Simulation summary

Mo3Ni (Cmmm)
functional: PBEsol
resistivity at 300 K: 14.7 μΩ cm

Pt7Mg (Fm-3m)
functional: PBEsol
resistivity at 300 K: 9.1 μΩ cm

Ni3Ti-type TiPd3
functional: r²SCAN
resistivity at 300 K: 36.0 μΩ cm

tungsten mononitride (Pm-3m), -1% (001) biaxial strain
functional: PBEsol
resistivity at 300 K: 15.1 μΩ cm

SrPd5Ge2 (Immm)
functional: r²SCAN
resistivity at 300 K: 23.0 μΩ cm

Sr2Si3Al5 (P-4m2)
functional: PBEsol
resistivity at 300 K: 27.6 μΩ cm

SrAg (Pm-3m)
functional: r²SCAN
resistivity at 300 K: 13.9 μΩ cm

LiRuIn2 (Fm-3m)
functional: r²SCAN
resistivity at 300 K: 11.4 μΩ cm